{"formula": "CaY2C6", "sg": "C2/m", "case": "compare: mixture", "xc": "RPBE against the same mixture", "energy above the competing-phase mixture (RPBE) [meV/atom]": 75}
{"formula": "Rh3Ti6Y", "sg": "Cmcm", "case": "compare: mixture", "xc": "RPBE against the same mixture", "energy above the competing-phase mixture (RPBE) [meV/atom]": 19}